Computed values

## Zn2TeO5 in C2/c, No. 15, at 300 K
r2SCAN results
cubic-to-harmonic force ratio in percent at classical thermal displacements: 14
percentage contribution of four-phonon processes to the scattering of heat-carrying phonons: 16
tunnelling contribution as a percentage of thermal conductivity: 14

## Pa6NpN12 in R-3, at 600 K
r2SCAN results
cubic-to-harmonic force ratio in percent at classical thermal displacements: 15
percentage contribution of four-phonon processes to the scattering of heat-carrying phonons: 6
tunnelling contribution as a percentage of thermal conductivity: 15

## ordered Ba0.25Ca0.75Se in P6_3/mmc, No. 194, at 300 K
r2SCAN+rVV10 results
cubic-to-harmonic force ratio in percent at classical thermal displacements: 18
percentage contribution of four-phonon processes to the scattering of heat-carrying phonons: 9
tunnelling contribution as a percentage of thermal conductivity: 4

## alpha-quartz-type gallium arsenate in P3_121, No. 152, at 600 K
r2SCAN results
cubic-to-harmonic force ratio in percent at classical thermal displacements: 22
percentage contribution of four-phonon processes to the scattering of heat-carrying phonons: 42
tunnelling contribution as a percentage of thermal conductivity: 27

## Ga2Sr2S5 in Pbca, No. 61, at 300 K
r2SCAN results
cubic-to-harmonic force ratio in percent at classical thermal displacements: 18
percentage contribution of four-phonon processes to the scattering of heat-carrying phonons: 6
tunnelling contribution as a percentage of thermal conductivity: 19

## CdHg2Te3 in Cc, No. 9, at 300 K
r2SCAN+rVV10 results
cubic-to-harmonic force ratio in percent at classical thermal displacements: 26
percentage contribution of four-phonon processes to the scattering of heat-carrying phonons: 43

## alpha-iron tetraphosphide, at 600 K
r2SCAN results
cubic-to-harmonic force ratio in percent at classical thermal displacements: 16
percentage contribution of four-phonon processes to the scattering of heat-carrying phonons: 6
tunnelling contribution as a percentage of thermal conductivity: 4

## Ni5(SeO3)4Br2 in P-1, at 600 K
r2SCAN+U results
cubic-to-harmonic force ratio in percent at classical thermal displacements: 21
percentage contribution of four-phonon processes to the scattering of heat-carrying phonons: 21
tunnelling contribution as a percentage of thermal conductivity: 33

## wolframite-type magnesium tungstate, at 300 K
r2SCAN results
cubic-to-harmonic force ratio in percent at classical thermal displacements: 14
percentage contribution of four-phonon processes to the scattering of heat-carrying phonons: 4
tunnelling contribution as a percentage of thermal conductivity: 5

## ordered MgTe0.5S0.5 in R3m, No. 160, at 600 K
r2SCAN+rVV10 results
cubic-to-harmonic force ratio in percent at classical thermal displacements: 30
percentage contribution of four-phonon processes to the scattering of heat-carrying phonons: 24
tunnelling contribution as a percentage of thermal conductivity: 2

## lutetium oxide in Ia-3, No. 206, at 300 K
r2SCAN results
cubic-to-harmonic force ratio in percent at classical thermal displacements: 14
percentage contribution of four-phonon processes to the scattering of heat-carrying phonons: 2
tunnelling contribution as a percentage of thermal conductivity: 8

## Ga2SeS in P-3m1, at 600 K
r2SCAN+rVV10 results
cubic-to-harmonic force ratio in percent at classical thermal displacements: 24
percentage contribution of four-phonon processes to the scattering of heat-carrying phonons: 16
tunnelling contribution as a percentage of thermal conductivity: 1

## Sn7Ti3O20 in Cmmm, No. 65, at 600 K
r2SCAN results
cubic-to-harmonic force ratio in percent at classical thermal displacements: 20
percentage contribution of four-phonon processes to the scattering of heat-carrying phonons: 8
tunnelling contribution as a percentage of thermal conductivity: 14

## Sn3TeSe8 in R-3m, No. 166, at 600 K
r2SCAN+rVV10 results
cubic-to-harmonic force ratio in percent at classical thermal displacements: 25
percentage contribution of four-phonon processes to the scattering of heat-carrying phonons: 9
tunnelling contribution as a percentage of thermal conductivity: 12

## BaFeS2O8 in P-1, No. 2, at 300 K
r2SCAN+U results
cubic-to-harmonic force ratio in percent at classical thermal displacements: 13
percentage contribution of four-phonon processes to the scattering of heat-carrying phonons: 17
tunnelling contribution as a percentage of thermal conductivity: 19

## β-vanadyl sulfate, at 600 K
r2SCAN+U results
cubic-to-harmonic force ratio in percent at classical thermal displacements: 19

## gold(I) fluoride in P2_1/m, No. 11, at 300 K
r2SCAN+rVV10 results
cubic-to-harmonic force ratio in percent at classical thermal displacements: 19
percentage contribution of four-phonon processes to the scattering of heat-carrying phonons: 17
tunnelling contribution as a percentage of thermal conductivity: 1

## Na2CeCdO4 in P2/m, at 300 K
r2SCAN results
cubic-to-harmonic force ratio in percent at classical thermal displacements: 18
percentage contribution of four-phonon processes to the scattering of heat-carrying phonons: 12
tunnelling contribution as a percentage of thermal conductivity: 10

## indium monoxide in I4/mmm, No. 139, at 300 K
r2SCAN results
cubic-to-harmonic force ratio in percent at classical thermal displacements: 18
percentage contribution of four-phonon processes to the scattering of heat-carrying phonons: 6
tunnelling contribution as a percentage of thermal conductivity: 1

## PbFCl-type yttrium oxychloride, at 300 K
r2SCAN results
cubic-to-harmonic force ratio in percent at classical thermal displacements: 13
percentage contribution of four-phonon processes to the scattering of heat-carrying phonons: 12
tunnelling contribution as a percentage of thermal conductivity: 3

## double perovskite NbAlCa2O6, at 600 K
r2SCAN results
cubic-to-harmonic force ratio in percent at classical thermal displacements: 18
percentage contribution of four-phonon processes to the scattering of heat-carrying phonons: 12
tunnelling contribution as a percentage of thermal conductivity: 28

## actinium oxychloride in P4/nmm, No. 129, at 600 K
r2SCAN results
cubic-to-harmonic force ratio in percent at classical thermal displacements: 20
percentage contribution of four-phonon processes to the scattering of heat-carrying phonons: 15
tunnelling contribution as a percentage of thermal conductivity: 6

## In2Ag2GeO6 in C2/m, No. 12, at 600 K
r2SCAN results
cubic-to-harmonic force ratio in percent at classical thermal displacements: 22
percentage contribution of four-phonon processes to the scattering of heat-carrying phonons: 20
tunnelling contribution as a percentage of thermal conductivity: 9

## TaO(PO4) in P4/n, at 300 K
r2SCAN results
cubic-to-harmonic force ratio in percent at classical thermal displacements: 12
percentage contribution of four-phonon processes to the scattering of heat-carrying phonons: 12
tunnelling contribution as a percentage of thermal conductivity: 2

## BeLuLa3S7 in P6_3, No. 173, at 300 K
r2SCAN results
cubic-to-harmonic force ratio in percent at classical thermal displacements: 17
percentage contribution of four-phonon processes to the scattering of heat-carrying phonons: 5
tunnelling contribution as a percentage of thermal conductivity: 11

## Ru2B3 in P6_3/mmc, No. 194, at 300 K
r2SCAN results
cubic-to-harmonic force ratio in percent at classical thermal displacements: 13
percentage contribution of four-phonon processes to the scattering of heat-carrying phonons: 2
tunnelling contribution as a percentage of thermal conductivity: 0.00

## Cr2PtO6 in Pnnm, No. 58, at 600 K
r2SCAN+U results
cubic-to-harmonic force ratio in percent at classical thermal displacements: 18
percentage contribution of four-phonon processes to the scattering of heat-carrying phonons: 4
tunnelling contribution as a percentage of thermal conductivity: 3

## In2Zn5Ba3O11 in F-43m, No. 216, at 600 K
r2SCAN results
cubic-to-harmonic force ratio in percent at classical thermal displacements: 29
percentage contribution of four-phonon processes to the scattering of heat-carrying phonons: 10
tunnelling contribution as a percentage of thermal conductivity: 35

## bismuth oxyfluoride in Pnma, No. 62, at 300 K
r2SCAN+rVV10 results
cubic-to-harmonic force ratio in percent at classical thermal displacements: 16
percentage contribution of four-phonon processes to the scattering of heat-carrying phonons: 23
tunnelling contribution as a percentage of thermal conductivity: 18

## PdSiSe3 in C2/m, No. 12, at 300 K
r2SCAN+rVV10 results
cubic-to-harmonic force ratio in percent at classical thermal displacements: 17
percentage contribution of four-phonon processes to the scattering of heat-carrying phonons: 14
tunnelling contribution as a percentage of thermal conductivity: 1

## calcio-olivine (dicalcium silicate), at 300 K
r2SCAN results
cubic-to-harmonic force ratio in percent at classical thermal displacements: 14
percentage contribution of four-phonon processes to the scattering of heat-carrying phonons: 4
tunnelling contribution as a percentage of thermal conductivity: 6

## MgZn2BeO4 in I-42m, at 600 K
r2SCAN results
cubic-to-harmonic force ratio in percent at classical thermal displacements: 26
percentage contribution of four-phonon processes to the scattering of heat-carrying phonons: 10
tunnelling contribution as a percentage of thermal conductivity: 4